Computed values

r2SCAN run on trigonal ordered Ba0.5Ca0.5CuP [P-3m1] finished: mean Bader charge on barium atoms = 1.28 e, mean Bader charge on calcium atoms = 1.44 e, mean Bader charge on copper atoms = -0.04 e, mean Bader charge on phosphorus atoms = -1.32 e
r2SCAN run on triclinic LaAg(SO4)2 [P-1] finished: mean Bader charge on silver atoms = 0.81 e, mean Bader charge on lanthanum atoms = 2.35 e, mean Bader charge on sulfur atoms = 4.07 e, mean Bader charge on oxygen atoms = -1.41 e
r2SCAN run on monoclinic Ca8IrPd2 [Cm] finished: mean Bader charge on calcium atoms = 1.10 e, mean Bader charge on iridium atoms = -3.27 e, mean Bader charge on palladium atoms = -2.76 e
r2SCAN run on YCuMg14O16 [P4/mmm] finished: mean Bader charge on yttrium atoms = 2.14 e, mean Bader charge on copper atoms = 0.62 e, mean Bader charge on magnesium atoms = 1.74 e, mean Bader charge on oxygen atoms = -1.70 e